DFT results

amorphous Pb0.5Nb0.44Te0.06O1.72 by r²SCAN+rVV10 (remark: a learned potential made the glass) => dens. 6.396 g/cm3, Young's modulus E 38.7 GPa, mean number of nearest neighbours around a cation 5.39, bond length (mean) 2.234 Å, ΔEf -2.20 eV atom⁻¹